DFT results

ThCBr (C2/m, monoclinic)
functional: r2SCAN+rVV10
cell volume (Z = 4): 282.1 Å³
volume per atom: 23.51 Å³

Sc4CoRu3C8 (I-42m, tetragonal)
functional: r2SCAN
cell volume (32 atoms): 359.2 Å³

BaAgAuS2 (Cmme, orthorhombic)
functional: r2SCAN
cell volume: 467.4 Å³
number of atoms in the cell: 20
volume per atom: 23.37 Å³

Na2TaNbO6 (R3)
functional: MACE-MPA-0+D3(BJ) (machine-learned potential)
cell volume (hexagonal axes): 389.2 Å³
number of atoms in the cell: 30

Sc2InYN4 (C2/m)
functional: PBEsol
cell volume (16 atoms): 196.5 Å³
volume per atom: 12.28 Å³

K2Pd(SCN)4 (P2_1/c, monoclinic)
functional: r2SCAN
cell volume (30 atoms): 611.1 Å³

NbSiB (Cmcm, orthorhombic)
functional: PBEsol
cell volume (12 atoms): 139.1 Å³

InGa3PAs3 (P3m1, trigonal)
functional: PET-OMAD-S (machine-learned potential)
cell volume: 187.2 Å³
number of formula units Z: 1